DFT results

PET-MAD-S 1.6 (machine-learned potential) run on GePdSiTi (Pmn2_1, #31) finished: unit cell volume = 128.0 Å³, number of atoms in the cell = 8
vdW-DF-cx run on MoV (Cmmm, #65) finished: unit cell volume = 57.12 Å³, number of formula units Z = 2